DFT results

| crystal | symmetry | theory | magnetization [T] |
|---|---|---|---|
| Cs<sub>3</sub>Rb<sub>3</sub>ZnCoO<sub>5</sub> | Cm | r²SCAN+U | 0.11 |